First-principles data

Calculations on TlSbF6 in R-3, rhombohedral (using the TlUF6 cell parameters) with hybrid DFT (HSE06) yield a calculated E_gap of 5.6 eV.